{"compound": "GaGeO3", "space_group": "P-31m", "system": "-3.6% uniaxial strain parallel to [11-20]", "method": "r2SCAN", "calculated lowest direct bandgap [eV]": 3.314}
{"compound": "Ge4Se9", "space_group": "Pca2_1", "system": "H interstitial, growth conditions most conducive to defect formation", "method": "r2SCAN+rVV10 with HSE06 band edges", "midgap formation energy [eV]": 1.42}
{"compound": "Ge4SiC5", "space_group": "R3m", "system": "at 8 GPa", "method": "HSE06", "DOS within ~0.2 eV of EF [states/eV per atom]": 0.100}
{"compound": "a-Ba2P2O7/4H-SiC interface", "method": "r2SCAN with hybrid band edges", "remark": "a learned potential made the glass; this method failed a lab check: barrier for electrons", "conduction-band offset ΔEc (barrier for electrons) [eV]": 2.564}
{"compound": "Ge4Hf2Zn", "space_group": "Cmcm", "method": "r2SCAN", "Im ε_inter at ħω = 3 eV": 21, "Im ε_inter at ħω = 5 eV": 14}
{"compound": "MgGa2/AlGaAs2(001) contact", "method": "r2SCAN with HSE06 band edges", "remark": "this method failed its lab check", "φBn [eV]": 0.70, "φBp [eV]": 1.04}
{"compound": "GaInO4Zn", "space_group": "R3m", "system": "(11-20) plane strained biaxially by -3%", "method": "BLYP", "energy difference ΔE with respect to the unstrained lattice [meV per atom]": 15.50, "direction-averaged in-plane stress σip (positive for tension) [GPa]": -6.465}
{"compound": "Cr3RhV4", "space_group": "P4/mmm", "method": "r2SCAN with spin–orbit coupling", "magneto-crystalline anisotropy energy density K_MCA [MJ/m³]": -0.11, "magnetocrystalline energy [meV per magnetic atom]": -0.0097, "spin magnetization [T]": 0.07}